{"compound": "SrCu", "space_group": "R-3m", "system": "-2% strain applied along the [0001] axis", "method": "r²SCAN", "avg. transverse strain εT [%]": 0.289}